DFT results

According to r²SCAN, ZnAuAg₂Ca₄ [R3̄m, rhombohedral] has a PDOS(EF) of calcium 3d orbitals per eV per atom of Ca of 0.73, a PDOS(EF) of silver 4d orbitals per eV per atom of Ag of 0.036, a PDOS(EF) of gold 5d orbitals per eV per atom of Au of 0.050 and a PDOS(EF) of zinc 3d orbitals per eV per atom of Zn of 0.005. At the r²SCAN level, C15 Co₂Ti [Fd3̄m, cubic] shows a PDOS(EF) of titanium 3d orbitals per eV per atom of Ti of 0.78 and a PDOS(EF) of cobalt 3d orbitals per eV per atom of Co of 0.55. According to r²SCAN, Ga₂Ag₃Sc₂ [Cmmm, orthorhombic] has a PDOS(EF) of scandium 3d orbitals per eV per atom of Sc of 1.04, a PDOS(EF) of silver 4d orbitals per eV per atom of Ag of 0.054, a PDOS(EF) of gallium 4s orbitals per eV per atom of Ga of 0.035 and a PDOS(EF) of gallium 4p orbitals per eV per atom of Ga of 0.19. According to r²SCAN, GaCo₂Sr₂C [Immm, orthorhombic] has a PDOS(EF) of strontium 4d orbitals per eV per atom of Sr of 0.18, a PDOS(EF) of cobalt 3d orbitals per eV per atom of Co of 0.52, a PDOS(EF) of gallium 4s orbitals per eV per atom of Ga of 0.018, a PDOS(EF) of gallium 4p orbitals per eV per atom of Ga of 0.41 and a PDOS(EF) of carbon 2p orbitals per eV per atom of C of 0.24.